Simulation summary

Q: What does r2SCAN give for Gd4MgRh in F-43m, No. 216?
A: The volume is 28 Å³ per atom.

Q: What does HSE06+D3 give for TiP2O6F2 in P-3, No. 147 (at 1.5 GPa)?
A: The lattice constant a is 5.163 Å, the lattice constant c is 5.893 Å, the density is 2.976 g/cm³, the mean distance to the nearest neighbour is 1.545 Å, the shortest distance from O to its first shell of neighbours is 1.499 Å and the longest distance from O to its first shell of neighbours is 1.499 Å.

Task: estimate the r2SCAN result for K2PtAs2 in Cmcm.
Answer: computed band gap 0.5 eV

Task: estimate the r2SCAN result for Ca3LaP3 in P213, No. 198 (at 600 K).
Answer: frequency below which heat is carried (50%) 53 cm-1 and frequency below which heat is carried (90%) 191 cm-1

Q: What does PBEsol give for the (11-20) surface of Ga2PSb in P3m1 (8.1 Å film)?
A: The computed band gap is 1.0 eV.

Q: What does HSE06 give for InPbSb in P63mc, No. 186 (on the lattice of InSnSb)?
A: The density of states within about 0.2 eV of the Fermi level is 0.311 states/eV per atom.

Q: What does r2SCAN+rVV10 give for Zn4TeSe3 in P-43m?
A: The formation energy is -0.7 eV per atom.

Q: What does r2SCAN give for the (31-1) surface of FeSi in C2/m?
A: The surface energy is 1.9 J/m².